First-principles data

* Nb5MoSn2 (P-4m2), (100) slab, top layer half a plane of NbMoSn, then Nb: r2SCAN meta-GGA direction-averaged surface stress (tensile positive) 1.8 N/m
* C8H6Br2Cl2CuN4 (P21/c): r²SCAN+rVV10 Pugh's ratio B/G 1.91, compressional wave velocity 3.28 km s⁻¹, transverse acoustic velocity 1.82 km s⁻¹, average sound velocity 2.02 km s⁻¹, T_Debye 255 K, amorphous limit of the lattice thermal conductivity 0.69 W/m·K
* Ba3ScNp2O9 (Cm): r2SCAN meta-GGA calculated minimum vertical gap between the valence and conduction bands 1.12 eV
* α-TeO2 (P41212), +2% biaxial strain in the (001) plane: HSE06 hybrid DFT lattice constant a 4.959 Å, lattice parameter c 7.649 Å, density 5.635 g cm⁻³, average nearest-neighbour interatomic distance 1.867 Å, minimum first-shell distance around O 1.867 Å, longest center-to-vertex distance in the O coordination polyhedron 2.127 Å; vs experimental value: unstrained TeO2 (paratellurite, tetragonal, P41212): a = 4.81, c = 7.613 Å; unstrained TeO2 (α (paratellurite), P41212): density = 6 g/cm³ (single crystal)
* C6S4I4 (P-1): HSE06 hybrid DFT calculated energy gap 1.9 eV
* orthorhombic MgTe2O5(001) covered by SiC(110) (F-43m): r²SCAN+rVV10 with HSE06 band edges band offset VBM(film) − VBM(substrate) -0.582 eV, band offset CBM(film) − CBM(substrate) -1.63 eV
* LaIr2GeSi (I4mm): HSE06 hybrid DFT calculated energy gap 0.0 eV
* amorphous In52Sn36Ge12 oxide: r²SCAN+rVV10 (remark: a learned potential made the glass) high-frequency relative permittivity (ε_∞) 4.29, static dielectric constant (electronic + ionic) 15.7
* LaSiTe3 (P21/c): r²SCAN+rVV10 E_f -1.0 eV atom⁻¹
* ZrPt9Sb2 (P4/mmm): r2SCAN meta-GGA average QTAIM charge of Zr 1.98 e, average QTAIM charge of Pt -0.42 e, average QTAIM charge of Sb 0.89 e
* Sr2YbTaO6 (P2_1/c): r2SCAN meta-GGA calculated energy gap 1.0 eV
* Ba2GaGeAs (P2_1/m): r²SCAN+rVV10 real dielectric function ε_1(633 nm) 8.7, imaginary permittivity ε″ at 633 nm 10